DFT results

Calculations on PtIrCu2Al6 (P3m1) with GGA-PBEsol yield a cell volume V (Z = 1) of 153.3 Å³. Calculations on monoclinic CdReO4Cl (No. 12) with r²SCAN yield a cell volume V (28 atoms) of 576.5 Å³. With GGA-PBE, we obtain for tetragonal Sn2TiNbO6 (No. 123) a cell volume V of 129.1 Å³, a number of formula units Z of 1 and a volume per atom of 12.91 Å³. With r²SCAN, we obtain for orthorhombic ordered Hf0.5Zr3.5Si5Se (No. 38) a cell volume V of 704.4 Å³ and a number of atoms in the cell of 40. With r²SCAN, we obtain for ThRh2Si2 (I4/mmm) a cell volume V (Z = 2) of 170.5 Å³ and a volume per atom of 17.05 Å³. With revPBE+D3, we obtain for klockmannite CuSe (No. 194) a cell volume V (Z = 6) of 230.5 Å³. Calculations on tetragonal Nb3Ir3Pt2 (No. 86) with r²SCAN yield a cell volume V of 496.6 Å³ and a number of formula units Z of 4. With r²SCAN, we obtain for monoclinic BeB10C4 (No. 5) a cell volume V (Z = 2) of 211.5 Å³. Calculations on tetragonal Zn2PCl (No. 115) with BLYP yield a cell volume V (4 atoms) of 108.3 Å³ and a volume per atom of 27.07 Å³. With r²SCAN, we obtain for triclinic Ge5Si11 (No. 1) a cell volume V of 668.2 Å³, a number of formula units Z of 2 and a volume per atom of 20.88 Å³. With SevenNet-l3i5 (machine-learned potential), we obtain for tetragonal TiIn2 (No. 123) a cell volume V (Z = 1) of 73.66 Å³ and a volume per atom of 24.55 Å³. Calculations on rhombohedral ordered Cd0.75Hg0.25S (No. 160) with PET-OMAD-S (machine-learned potential) yield a cell volume V (hexagonal axes) of 597.2 Å³ and a number of atoms in the cell of 24. With HSE, we obtain for orthorhombic Cs2Na2TiTe4 (No. 21) a cell volume V of 794.7 Å³, a number of formula units Z of 2 and a volume per atom of 44.15 Å³. With r²SCAN, we obtain for trigonal CaTaAsO6 (No. 163) a cell volume V of 223.9 Å³ and a number of formula units Z of 2. With GGA-PBEsol, we obtain for WRh (P4/nmm) a cell volume V of 116.8 Å³, a number of formula units Z of 4 and a volume per atom of 14.60 Å³. With r²SCAN, we obtain for trigonal Al2N (No. 143) a cell volume V (72 atoms) of 906.5 Å³ and a volume per atom of 12.59 Å³. With r²SCAN, we obtain for cubic CoCuP (No. 216) a cell volume V (12 atoms) of 145.7 Å³ and a volume per atom of 12.14 Å³. Calculations on rhombohedral TlH3Cl6 (No. 160) with r2SCAN+rVV10 yield a cell volume V (hexagonal axes) of 784.2 Å³, a number of atoms in the cell of 30 and a volume per atom of 26.14 Å³. With rigid-ion Morse (force field), we obtain for LiFeO2 (I41/amd) a cell volume V of 134.2 Å³ and a number of atoms in the cell of 16. With GGA-PBE, we obtain for trigonal Cs2PtGe2 (No. 164) a cell volume V of 239.1 Å³, a number of formula units Z of 1 and a volume per atom of 47.83 Å³. Calculations on BeTlAlSe4 (I-4) with PET-OMAD-S (machine-learned potential) yield a cell volume V of 338.2 Å³ and a number of formula units Z of 2. With r²SCAN, we obtain for tetragonal Ir8Ni (No. 139) a cell volume V of 251.3 Å³ and a number of atoms in the cell of 18. Calculations on tetragonal CoGa3 (No. 136) with revTPSS yield a cell volume V (Z = 4) of 240.5 Å³. Calculations on Ba2RuTaO6 (Fm-3m) with GGA-PBEsol yield a cell volume V of 524.0 Å³ and a number of atoms in the cell of 40. With r2SCANh, we obtain for Ca2Sn2OsO4(SO4)5 (P1) a cell volume V of 513.4 Å³, a number of atoms in the cell of 34 and a volume per atom of 15.10 Å³. Calculations on orthorhombic Ag10PtAu (No. 69) with optB88-vdW yield a cell volume V (Z = 4) of 851.3 Å³. Calculations on NbS2 (R-3m) with r2SCAN+D3(BJ) yield a cell volume V (hexagonal axes, 9 atoms) of 178.0 Å³. With r²SCAN, we obtain for Ga4SbAs3 (P-43m) a cell volume V of 193.8 Å³, a number of atoms in the cell of 8 and a volume per atom of 24.22 Å³. Calculations on tetragonal SrNi2As2 (No. 139) with HSE12s yield a cell volume V of 173.0 Å³ and a number of formula units Z of 2. With GGA-PBEsol, we obtain for trigonal CdZnSeTe (No. 156) a cell volume V of 111.5 Å³, a number of formula units Z of 1 and a volume per atom of 27.88 Å³. With HSE, we obtain for tetragonal BaCN2 (No. 140) a cell volume V of 261.8 Å³ and a number of formula units Z of 4. Calculations on hexagonal Ni5Al (No. 189) with EAM (force field) yield a cell volume V of 65.63 Å³ and a number of formula units Z of 1.